Simulation summary

formula	space group	functional	remark	result
CoMgS2	P6_3/mmc	r2SCAN+rVV10	-	unit-cell volume 131.9 Å³; number of atoms in the cell 8
SnHgLi	P6_3/mmc	GGA-PBE	-	unit-cell volume (Z = 2) 140.4 Å³
GaIn2AgF6	P-3m1	r²SCAN	-	unit-cell volume 180.9 Å³; number of atoms in the cell 10; volume per atom 18.09 Å³
CoInSb	F-43m	r²SCAN	-	unit-cell volume 234.5 Å³; number of formula units Z 4; volume per atom 19.54 Å³
ordered Ba0.5Ca0.5ZnCd	P-3m1	BEEF-vdW	-	unit-cell volume 173.9 Å³; number of atoms in the cell 6
Al5IrZr	P4/mmm	r²SCAN	-	unit-cell volume (7 atoms) 118.9 Å³
Pd12VCa3	P4/mmm	r²SCAN	-	unit-cell volume (Z = 1) 262.9 Å³
hexagonal close-packed Ni	-	CHGNet 0.3.0 (machine-learned potential)	-	unit-cell volume 21.47 Å³; number of atoms in the cell 2
C16H8F2N2Se2	P21/c	rVV10	-	unit-cell volume (Z = 2) 690.8 Å³
AgLuO2	P6_3/mmc	PBEsol+U+D3	-	unit-cell volume 122.1 Å³; number of formula units Z 2
ZrNbN2	P4/mmm	r²SCAN	-	unit-cell volume 45.52 Å³; number of atoms in the cell 4
Sr2PdPt3Ga4	P-4m2	r²SCAN	-	unit-cell volume 197.9 Å³; number of formula units Z 1
Ga2ScLa	Cmmm	HSE	-	unit-cell volume (8 atoms) 180.5 Å³
Ni2RhSc3	P4/mmm	r²SCAN	-	unit-cell volume 95.57 Å³; number of atoms in the cell 6
Ru3V2Si2	R3m	r²SCAN	-	unit-cell volume (hexagonal axes, Z = 3) 291.3 Å³; volume per atom 13.87 Å³
B2PN	I-42d	GGA-PBEsol	-	unit-cell volume (16 atoms) 136.0 Å³
ZnNa2SiSe4	I-4	GGA-PBEsol	-	unit-cell volume 402.0 Å³; number of formula units Z 2
rock-salt ScN	Fm-3m	MACE-MPA-0+D3(BJ) (machine-learned potential)	-	unit-cell volume (Z = 4) 89.67 Å³
Mg2Cl3Br	P-6m2	PBEsol+D3(BJ)	-	unit-cell volume 158.6 Å³; number of formula units Z 1; volume per atom 26.44 Å³
Cu2YO4	C2/c	r2SCAN+U	-	unit-cell volume 304.4 Å³; number of formula units Z 4; volume per atom 10.87 Å³
1T-HfS2	-	PBE+D3(BJ)	-	unit-cell volume (3 atoms) 64.95 Å³
Ir2BC3	Fmm2	r²SCAN	doubtful: the cell isn't fully relaxed	unit-cell volume (Z = 8) 430.0 Å³
AgMgAs	Pnma	r2SCAN+rVV10	-	unit-cell volume 225.1 Å³; number of atoms in the cell 12
BiY2O2	I4/mmm	r²SCAN	-	unit-cell volume 201.9 Å³; number of formula units Z 2